compound; symmetry; case; functional; remark; result
ScTaNbO6; P4_2nm; -; DFT (r2SCAN); -; "magnitude of the Ta quadrupole coupling constant 1184 MHz; highest zero-field quadrupole resonance frequency of the Ta nuclei 253 MHz; electric field gradient Vzz at Nb 5.97 ×10²¹ V/m²; (Vxx − Vyy)/Vzz at the Nb site 0.35; magnitude of the Nb quadrupole coupling constant 46.2 MHz; highest zero-field quadrupole resonance frequency of the Nb nuclei 7.62 MHz"
TiTaNi6; P-6m2; -; DFT (r2SCAN); -; "interband contribution to ε2 at 3 eV 24; interband contribution to ε2 at 5 eV 9.5"
TiCuNi3Al; Amm2; -; EAM (force field); doubtful: it relaxed to a cell whose proportions differ from the given one's by over 8%; min. optical phonon freq. at Γ (imag. as negative) -32.25 1/cm
CuAl(SO4)2Cl·14H2O; P-1; -; hybrid DFT (HSE06); -; largest magnitude of the magnetisation integrated over one Cu-centred atomic sphere 0.81 Bohr magnetons
cubic PbTiO3; Pm-3m; (100) surface; DFT (r2SCAN); -; γ_surf 0.76 J m-2
Cu2InAlS4; I-42m; evaluated at temperature T = 600 K; DFT (r2SCAN); -; "lattice thermal conductivity κL of an individual 100 nm crystallite along the a axis 1.7 W/m·K; single-grain lattice thermal conductivity κl (b axis, 100 nm grain) 1.7 W/m·K; c-axis κph within one 100 nm crystallite 1.4 W/m·K"
Ag5SnSe5; C2/m; -; DFT (r2SCAN); -; "electric field gradient Vzz at Sn -7.19 ×10²¹ V/m²; (Vxx − Vyy)/Vzz at the Sn site 0.87"
Zr7Bi; Fm-3m; -; DFT (r2SCAN); metallic, and in good metals electrons carry most of the heat; "B/G 2.67; compressional wave velocity 4.34 km/s; shear wave velocity 2.17 km/s; Debye velocity 2.43 km/s; Debye temperature TD 254 K; minimum lattice thermal conductivity 0.59 W/m·K"
CaAs2; P2_1/m; -; r²SCAN+SOC; The undoped crystal's own electrons and holes change the coefficient by 10 μV/K or more up to 10¹⁹ per cm³ at 300 K, up to 10¹⁹ at 600 K and up to 10²⁰ at 900 K, and the second set's often at heavier doping and lower temperature too. Those values, of which some even have their sign reversed, hang on the overlap, and on giving electrons and holes the same relaxation time. r2SCAN can close a real gap; "S (undoped, third-best conducting axis, 600 K) -84 μV K⁻¹; S (undoped, third-best conducting axis, 900 K) -52 μV K⁻¹"
Cu2Al2TeSe3; C2; -; DFT (r2SCAN); -; "shear elastic modulus 30 GPa; Young's modulus E 79 GPa"
La3Si4; Immm; -; DFT (r2SCAN); -; mean E_vac for a set of vacancies 1.16 eV
Li2Pd(SO4)2; P-1; -; DFT (r2SCAN); -; average volume per atom 11.3 Å3/atom
CuAsTe; Pnma; -; DFT (r2SCAN); -; "magnitude of the As quadrupole coupling constant 140 MHz; highest zero-field quadrupole resonance frequency of the As nuclei 70.4 MHz; electric field gradient Vzz at Te 50.6 ×10²¹ V/m²; (Vxx − Vyy)/Vzz at the Te site 0.14"
Sr2MgGa3; Fmmm; -; DFT (r2SCAN); -; "unscreened free-carrier plasma energy ħω_p 2.80 eV; minimum Drude plasma frequency over polarization directions 2.47 eV; energy of the lowest plasmon mode 11.51 eV; negative of the ratio of the real to the imaginary part of the permittivity at 633 nm 0.28; percentage of solar radiation absorbed by an opaque slab 41 %; VLT (10 nm film) 32 %"
Sc8C3O3N; R-3m; -; DFT (r2SCAN); -; "ωp 2.76 eV; root-mean-square Fermi velocity 4.40 ×10⁵ m/s; λ × ρ0 29.3 ×10⁻¹⁶ Ω m²; minimum unscreened plasma frequency 2.59 eV; ωp,max 2.84 eV; electrical resistivity times electron mean free path (ρ·λ) for transport along the best axis 27.9 ×10⁻¹⁶ Ω m²"
ZrN; P-62m; +2.4% biaxial strain parallel to (0001), zero out-of-plane strain; r²SCAN+rVV10; -; density of states N(E) averaged over approximately EF ± 0.2 eV 0.677 states/eV per atom
AgBi3O2(PO4)2; P1; CB electrons; r²SCAN+SOC; -; "Seebeck coefficient at 900 K and a carrier concentration of 1e+18 cm⁻³ -728 μV K⁻¹; Seebeck coefficient at 900 K and a carrier concentration of 1e+19 cm⁻³ -529 μV K⁻¹; Seebeck coefficient at 900 K and a carrier concentration of 1e+20 cm⁻³ -332 μV K⁻¹; Seebeck coefficient at 900 K and a carrier concentration of 1e+21 cm⁻³ -138 μV K⁻¹"
NdNiGa4; Cmcm; -; DFT (r2SCAN); -; average volume per atom 17.6 Å3/atom
TaNb2Si6; C222; -; PET-OMat-S (machine-learned potential); -; average volume per atom 14.8 Å3/atom
Mg2NiRuGe2; Ibam; -; DFT (r2SCAN); -; average volume per atom 16.4 Å3/atom
LiSbSe2; R-3m; -; DFT (LDA); -; bulk elastic modulus 49 GPa
ordered Ga0.875Al0.125; Fm-3m; -; DFT (r2SCAN); -; "unscreened free-carrier plasma energy ħω_p 11.42 eV; energy of the lowest plasmon mode 13.92 eV; negative of the ratio of the real to the imaginary part of the permittivity at 633 nm 4.2; percentage of solar radiation absorbed by an opaque slab 6 %; VLT (10 nm film) 8 %; average interband ε₂ between 800 and 2500 nm 81"
BaCu2Ge3O9·H2O; Cmcm; -; r²SCAN+U; -; "onset of opposite-spin states below the top of the valence band 0.65 eV; opposite-spin conduction band edge above the CBM 0.59 eV"
BaCuSeF; P4/nmm; bromine replacing selenium, growth conditions giving the lowest defect formation energy; r²SCAN with HSE06 band edges; -; "formation energy at the VBM for charge state +1 0.50 eV; formation energy at the VBM for charge state 0 2.95 eV; formation energy at the VBM for charge state -1 4.52 eV"
SnGeIn4Te8; C2/m; free-standing 2D crystal, 1-layer-thick film; r²SCAN+rVV10; -; cleaving energy 0.30 J m-2
SrIn2Sn6; Cmmm; -; DFT (r2SCAN); -; DOS at the Fermi level 0.40 per eV per atom
CuCdGaS3; Cm; -; DFT (r2SCAN); -; band gap Eg neglecting spin-orbit coupling (r2SCAN) 0.57 eV
film of tetragonal ZnGeP2 (100) on matlockite-type CaHBr (001); -; -; r²SCAN+rVV10; -; "ideal work of separation (W_sep) 0.25 J m-2; shortest film–substrate distance 3.21 Å; interface dipole potential step ΔV -0.27 eV"
Ni2Te3O8; C2/c; -; r²SCAN+U; -; magnitude of the spin contribution to the nickel magnetic moment in the presence of SOC 1.69 Bohr magnetons
InAl3As4; P-43m; As on In's site, in the growth that favours it most; r²SCAN with HSE06 band edges; -; "formation energy at the VBM for charge state +2 -0.21 eV; formation energy at the VBM for charge state +1 0.37 eV; formation energy at the VBM for charge state 0 1.42 eV; formation energy at the VBM for charge state -1 3.55 eV; formation energy at the VBM for charge state -2 5.74 eV"
qtz-C8H4F6N4Zn; -; -; r²SCAN+rVV10; -; "upper-bound estimate of the polarization reversal barrier Eb 149 meV/atom; polar double-well depth (upper bound) 149 meV/atom; upper bound on the ideal switching field 379 MV/cm; energy difference ΔE (non-polar reference minus polar structure) 149 meV/atom"
BeCdHgS3; P3m1; -; DFT-PBEsol; without LO-TO splitting; highest optical phonon frequency at Γ 600 1/cm